DFT results

[r2SCAN] Mg₃Al₁₃ [Amm2, #38]: partial DOS of Al 3p states at E_F per eV and Al atom = 0.25
[r2SCAN] RhCu₄Zn [C2/m, #12]: partial DOS of Rh 4d states at E_F per eV and Rh atom = 0.74, partial DOS of Cu 3d states at E_F per eV and Cu atom = 0.13, partial DOS of Zn 3d states at E_F per eV and Zn atom = 0.007
[r2SCAN] Nb₂Mn₂₁B₆ [Fm3̄m, #225]: partial DOS of Nb 4d states at E_F per eV and Nb atom = 0.51, partial DOS of Mn 3d states at E_F per eV and Mn atom = 0.66, partial DOS of B 2p states at E_F per eV and B atom = 0.11
[r2SCAN] BaCa2Ag [Immm]: partial DOS of Ba 5d states at E_F per eV and Ba atom = 1.23, partial DOS of Ca 3d states at E_F per eV and Ca atom = 0.68, partial DOS of Ag 4d states at E_F per eV and Ag atom = 0.031
[r2SCAN] Fe₂Pd₇Pt₂ [P1̄, #2]: partial DOS of Fe 3d states at E_F per eV and Fe atom = 0.60, partial DOS of Pd 4d states at E_F per eV and Pd atom = 0.53, partial DOS of Pt 5d states at E_F per eV and Pt atom = 0.53
[r2SCAN] Zr₄C₂BiSb [P6̄m2, #187]: partial DOS of Zr 4d states at E_F per eV and Zr atom = 0.59, partial DOS of C 2p states at E_F per eV and C atom = 0.078, partial DOS of Bi 6s states at E_F per eV and Bi atom = 0.023, partial DOS of Bi 6p states at E_F per eV and Bi atom = 0.46, partial DOS of Sb 5s states at E_F per eV and Sb atom = 0.015, partial DOS of Sb 5p states at E_F per eV and Sb atom = 0.64
[r2SCAN] Sc₂Mg₂Ru [I4/mmm, #139]: partial DOS of Sc 3d states at E_F per eV and Sc atom = 0.43, partial DOS of Ru 4d states at E_F per eV and Ru atom = 0.31
[r2SCAN] MnIrGe [P6̄2m, #189]: partial DOS of Mn 3d states at E_F per eV and Mn atom = 0.24, partial DOS of Ir 5d states at E_F per eV and Ir atom = 0.26, partial DOS of Ge 4s states at E_F per eV and Ge atom = 0.020, partial DOS of Ge 4p states at E_F per eV and Ge atom = 0.17
[r2SCAN] Y₂Pt₆GaB [R3̄m, #166]: partial DOS of Y 4d states at E_F per eV and Y atom = 0.27, partial DOS of Pt 5d states at E_F per eV and Pt atom = 0.10, partial DOS of Ga 4s states at E_F per eV and Ga atom = 0.013, partial DOS of Ga 4p states at E_F per eV and Ga atom = 0.13, partial DOS of B 2p states at E_F per eV and B atom = 0.070
[r2SCAN] Sr2AuGe [P21/m]: partial DOS of Sr 4d states at E_F per eV and Sr atom = 0.42, partial DOS of Au 5d states at E_F per eV and Au atom = 0.071, partial DOS of Ge 4s states at E_F per eV and Ge atom = 0.028, partial DOS of Ge 4p states at E_F per eV and Ge atom = 0.77
[r2SCAN] Mg₄NiCu₃ [P4/mmm, #123]: partial DOS of Ni 3d states at E_F per eV and Ni atom = 0.56, partial DOS of Cu 3d states at E_F per eV and Cu atom = 0.058
[r2SCAN] SmAg₂In [Fm3̄m, #225]: partial DOS of Sm 5d states at E_F per eV and Sm atom = 0.69, partial DOS of Ag 4d states at E_F per eV and Ag atom = 0.043, partial DOS of In 5s states at E_F per eV and In atom = 0.016, partial DOS of In 5p states at E_F per eV and In atom = 0.35
[r2SCAN] Hf8FeCo2 [C2/m]: partial DOS of Hf 5d states at E_F per eV and Hf atom = 0.53, partial DOS of Fe 3d states at E_F per eV and Fe atom = 0.43, partial DOS of Co 3d states at E_F per eV and Co atom = 0.45
[r2SCAN+rVV10] Sr₆Bi₂PSe [P2₁/c, #14]: partial DOS of Sr 4d states at E_F per eV and Sr atom = 0.31, partial DOS of Bi 6s states at E_F per eV and Bi atom = 0.013, partial DOS of Bi 6p states at E_F per eV and Bi atom = 0.088, partial DOS of P 3p states at E_F per eV and P atom = 0.031, partial DOS of Se 4p states at E_F per eV and Se atom = 0.019
[r2SCAN] BaMg₃Au₂ [P6/mmm, #191]: partial DOS of Ba 5d states at E_F per eV and Ba atom = 0.86, partial DOS of Au 5d states at E_F per eV and Au atom = 0.046
[r2SCAN] Ce2PmSm3N6 [C2/m]: partial DOS of Ce 5d states at E_F per eV and Ce atom = 0.18, partial DOS of Ce 4f states at E_F per eV and Ce atom = 1.53, partial DOS of Pm 5d states at E_F per eV and Pm atom = 0.25, partial DOS of Sm 5d states at E_F per eV and Sm atom = 0.25, partial DOS of N 2p states at E_F per eV and N atom = 0.041